Simulation summary

We ran r²SCAN on Na$_2$TcCl$_2$F$_4$ in C2/m and found that its unit cell volume is 317.3 Å³, its number of formula units Z is 2 and its volume per atom is 17.63 Å³.
We ran r2SCAN+rVV10 on Hf$_3$PSe$_3$ in I4$_1$32 and found that its unit cell volume is 1172 Å³ and its number of formula units Z is 8.